Calculated properties

GaAsSb (25% Sb)/InGaAs (18.75% In) interface, pseudomorphic on In0.375Al0.625As(001) by HSE06 with spin–orbit coupling -> electron barrier from the first layer into the second -0.177 eV, hole barrier from the first layer into the second 0.215 eV, computed first layer's gap 0.742 eV, computed second layer's gap 0.780 eV
In0.25Al0.75P/GaAs on GaAs(110) by HSE06 with spin–orbit coupling -> electron barrier from the first layer into the second -0.005 eV, hole barrier from the first layer into the second -0.845 eV, computed first layer's gap 2.154 eV, computed second layer's gap 1.304 eV